DFT results

[r²SCAN] BaTi4O9 (space group Pmmn): highest phonon frequency = 948 cm-1, highest longitudinal phonon frequency at gamma = 948 cm-1, mean phonon frequency = 368 cm-1, Debye temperature of the mean phonon frequency = 706 K, widest phonon gap = 0 cm-1, zero point energy = 68.4 meV/atom
[r²SCAN] Gd3MnGaS7 (space group P63, No. 173): highest phonon frequency = 392 cm-1, highest longitudinal phonon frequency at gamma = 392 cm-1, mean phonon frequency = 192 cm-1, Debye temperature of the mean phonon frequency = 368 K, widest phonon gap = 50 cm-1, zero point energy = 35.7 meV/atom
[r²SCAN] beta-Nb2C (space group P-31m): highest phonon frequency = 666 cm-1, mean phonon frequency = 331 cm-1, Debye temperature of the mean phonon frequency = 635 K, widest phonon gap = 238 cm-1, zero point energy = 61.6 meV/atom, isochoric specific heat at 298 K = 0.298 J/(g K); vs measured: Nb2C (phase not stated): Debye temperature = 411 K
[r²SCAN] Ca3Cu2Zn2P4 (space group P-3m1) (remark: may be too low, without LO-TO splitting): highest phonon frequency = 353 cm-1
[r²SCAN] LiNbO3-type ZnGeO3 (space group R3c): highest phonon frequency = 751 cm-1, mean phonon frequency = 380 cm-1, Debye temperature of the mean phonon frequency = 730 K, widest phonon gap = 19 cm-1, zero point energy = 70.8 meV/atom, isochoric specific heat at 298 K = 0.499 J/(g K)
[r2SCAN+U] Ag3FeV2O8 (space group C2/c, No. 15): highest phonon frequency = 905 cm-1, highest longitudinal phonon frequency at gamma = 900 cm-1, mean phonon frequency = 323 cm-1, Debye temperature of the mean phonon frequency = 619 K, widest phonon gap = 242 cm-1, zero point energy = 60.0 meV/atom
[r²SCAN] Mg3Se2S (space group Immm, No. 71): highest phonon frequency = 355 cm-1, highest longitudinal phonon frequency at gamma = 355 cm-1, mean phonon frequency = 185 cm-1, Debye temperature of the mean phonon frequency = 355 K, widest phonon gap = 0 cm-1, zero point energy = 34.4 meV/atom
[r²SCAN] Ca2OsO6 (space group P42/mnm, No. 136): highest phonon frequency = 847 cm-1, mean phonon frequency = 362 cm-1, Debye temperature of the mean phonon frequency = 694 K, widest phonon gap = 69 cm-1, zero point energy = 67.2 meV/atom, isochoric specific heat at 298 K = 0.465 J/(g K)
[r²SCAN] AgAuP3 (space group C2/m, No. 12): highest phonon frequency = 483 cm-1, mean phonon frequency = 225 cm-1, Debye temperature of the mean phonon frequency = 432 K, widest phonon gap = 16 cm-1, zero point energy = 41.9 meV/atom, isochoric specific heat at 298 K = 0.275 J/(g K)
[r²SCAN] ReO3-type ScF3: highest phonon frequency = 672 cm-1, highest longitudinal phonon frequency at gamma = 672 cm-1
[r2SCAN+rVV10] BiSb2Te3 (space group P-3m1) (remark: may be too low, without LO-TO splitting): highest phonon frequency = 176 cm-1
[r²SCAN] BaY2PdO5 (space group P4/mbm, No. 127): highest phonon frequency = 713 cm-1, mean phonon frequency = 287 cm-1, Debye temperature of the mean phonon frequency = 551 K, widest phonon gap = 119 cm-1, zero point energy = 53.4 meV/atom, isochoric specific heat at 298 K = 0.372 J/(g K)
[r2SCAN+U] KMn(CO3)F (space group P-6c2, No. 188): highest phonon frequency = 1535 cm-1, highest longitudinal phonon frequency at gamma = 1535 cm-1, mean phonon frequency = 434 cm-1, Debye temperature of the mean phonon frequency = 833 K, widest phonon gap = 348 cm-1, zero point energy = 80.8 meV/atom
[r2SCAN+U] NiCoP4O12 (space group C2/c, No. 15): highest phonon frequency = 1377 cm-1, highest longitudinal phonon frequency at gamma = 1364 cm-1, mean phonon frequency = 524 cm-1, Debye temperature of the mean phonon frequency = 1005 K, widest phonon gap = 120 cm-1, zero point energy = 97.5 meV/atom
[r2SCAN+U] Mg2NiWO6 (space group R3, No. 146): highest phonon frequency = 828 cm-1, highest longitudinal phonon frequency at gamma = 827 cm-1, mean phonon frequency = 384 cm-1, Debye temperature of the mean phonon frequency = 737 K, widest phonon gap = 59 cm-1, zero point energy = 71.5 meV/atom
[r²SCAN] AgCu2GeF8 (space group P-1, No. 2) (remark: may be too low, without LO-TO splitting): highest phonon frequency = 620 cm-1